First-principles data

At the LDA (VWN) level, CoIr3Nb4Pb4 (space group P-43m, No. 215) (remark: doubtful: it includes the strain energy of another functional's geometry) shows an energy of mixing from NbIrPb and NbCoPb in the F-43m structure of 9.681 meV/atom.